AcNiGe [I4<sub>1</sub>md, No. 109]
functional: DFT (r2SCAN)
unit-cell volume: 273.8 Å³
number of formula units Z: 4
volume per atom: 22.82 Å³

Ga<sub>3</sub>AlN<sub>2</sub>Sb<sub>2</sub> [Cmm2, No. 35]
functional: DFT-PBEsol
volume of the conventional unit cell: 294.8 Å³
number of formula units Z: 2
volume per atom: 18.42 Å³

GdHBrCl [P-3m1]
functional: r²SCAN+rVV10
cell volume V: 170.2 Å³
number of formula units Z: 2
volume per atom: 21.28 Å³

Mg<sub>2</sub>ZnS<sub>2</sub>Te [Cmc2<sub>1</sub>, No. 36]
functional: DFT (r2SCAN)
cell volume V: 590.6 Å³
number of formula units Z: 4

PtAu [P4/mmm]
functional: DFT-PBE
volume of the conventional unit cell (2 atoms): 33.39 Å³

Rb2CeCl6 [Fm-3m]
functional: r²SCAN+rVV10
unit-cell volume (36 atoms): 1088 Å³

Ca<sub>4</sub>PdS<sub>6</sub> [R-3c, No. 167]
functional: DFT-PBEsol
unit cell volume (hexagonal axes): 1372 Å³
number of atoms in the cell: 66
volume per atom: 20.79 Å³

In<sub>4</sub>AlP<sub>4</sub>Bi [Imm2, No. 44]
functional: DFT (r2SCAN)
unit cell volume (Z = 2): 534.5 Å³

AgAlSe<sub>2</sub> (silver aluminium diselenide) [P-4m2, No. 115]
functional: DFT (r2SCAN)
unit cell volume: 98.16 Å³
number of atoms in the cell: 4

CrAu<sub>5</sub> [Cmmm, No. 65]
functional: DFT (r2SCAN)
unit cell volume (12 atoms): 206.3 Å³

Au<sub>2</sub>AlP<sub>3</sub>S<sub>12</sub> [P-42m, No. 111]
functional: rev-vdW-DF2
volume of the unit cell (18 atoms): 489.6 Å³
volume per atom: 27.20 Å³

AuI<sub>3</sub> (auric iodide) [P-1, No. 2]
functional: r²SCAN+rVV10
unit cell volume (Z = 2): 299.9 Å³
volume per atom: 37.49 Å³

LiSn<sub>3</sub> [Pm-3m, No. 221]
functional: DFT (r2SCAN)
unit cell volume: 98.36 Å³
number of atoms in the cell: 4

Hf4C3N [Pm-3m]
functional: SevenNet-0 (machine-learned potential)
cell volume V (8 atoms): 98.69 Å³
volume per atom: 12.34 Å³

PbSn<sub>3</sub>Se<sub>4</sub> [Cmmm, No. 65]
functional: hybrid DFT (HSE06)
unit cell volume (16 atoms): 444.5 Å³

SbAs (antimony arsenide) [R3m, No. 160]
functional: DFT-PBE
cell volume V (hexagonal axes): 160.8 Å³
number of formula units Z: 3